Simulation summary

| compound | symmetry | case | theory | remark | most negative stable charge state [e] |
|---|---|---|---|---|---|
| alpha-Al₂O₃ | R3̄c | C_O-Zr_Al complex | HSE06 | C_O–Zr_Al(-3) has rearranged away from the named sites; the host may rearrange around C_O–Zr_Al(-3); shallow levels aren't counted | -3 |
| monoclinic HfO₂ | - | Ca_Hf-Sc_Hf complex | HSE06 | shallow levels aren't counted | -3 |
| alpha-quartz SiO2 | P3221 | N on O's site next to interstitial Cu | HSE06 | the host may rearrange around N_O–Cu_i(-2); shallow levels aren't counted | -2 |
| wurtzite AlN | P63mc | B on Al's site next to B on Al's site | HSE06 | some electrons of B_Al–B_Al(-2) may be the host's own; shallow levels aren't counted | -2 |
| cubic Cu₂O | Pn3̄m | Mg_Cu-N_O complex | HSE06 | Mg_Cu–N_O(0) has rearranged away from the named sites; shallow levels aren't counted | 0 |
| HfZrO4 | Pc | Sc on Hf's site next to Ta on Hf's site, an ordered alloy | HSE06 | some electrons of Sc_Hf–Ta_Hf(-5) may be the host's own; shallow levels aren't counted | -5 |
| anatase TiO₂ | I4₁/amd | Mg_Ti-Mg_Ti complex | HSE06 | shallow levels aren't counted | -4 |
| monoclinic ZrO₂ | - | C_O-Ga_Zr complex | HSE06 | shallow levels aren't counted | -3 |